SevenNet-l3i5 (machine-learned potential) predicts that rutile hafnia (space group P4_2/mnm) has a conventional cell volume (Z = 2) of 76.33 Å³.
PET-OMat-S (machine-learned potential) predicts that Ni (space group Fm-3m) has a volume of the unit cell (4 atoms) of 43.06 Å³.
r²SCAN gives CaAl2O4 (space group P21/c) a volume of the unit cell of 698.9 Å³, a number of formula units Z of 8 and a volume per atom of 12.48 Å³.
PBE+D3(BJ) gives Cl6NiRh (space group C2) a conventional cell volume (16 atoms) of 339.8 Å³.
BLYP gives K2MoF6 (space group P-3m1) a conventional cell volume of 148.3 Å³ and a number of formula units Z of 1.
GGA-PBE gives LuAP (LuAlO3) (space group Pnma) a unit-cell volume of 204.4 Å³ and a number of atoms in the cell of 20.
HISS predicts that Ba4CoFeO6 (space group C2/m) has a conventional cell volume of 406.3 Å³ and a number of formula units Z of 2.
LDA predicts that AuIrSn2Zr2 (space group R3m) has a cell volume V (hexagonal axes, 18 atoms) of 381.0 Å³.